Calculated properties

- MnRhAsO (space group P4/nmm): DFT-LDA density of states within about 0.4 eV of the Fermi level 0.378 states/eV per atom, largest spin moment on one atom 3.995 μB